Computed values

PET-OMAD-S (machine-learned potential) run on triclinic C₆Hf₄NbW₃ (P1, No. 1) finished: unit-cell volume (Z = 1) = 177.2 Å³, volume per atom = 12.65 Å³
PET-OMat-S (machine-learned potential) run on monoclinic Ni₃PtSi₄ (Pm, No. 6) finished: unit-cell volume (8 atoms) = 103.7 Å³
SevenNet-0 (machine-learned potential) run on orthorhombic AuCu₂Ta₃Zn₆ (Cmmm, No. 65) (remark: doubtful: it relaxed to a cell whose proportions differ from the given one's by over 8%) finished: unit-cell volume = 366.1 Å³, number of atoms in the cell = 24
LDA run on trigonal STe₃WZr (P3m1, No. 156) finished: unit-cell volume = 139.9 Å³, number of atoms in the cell = 6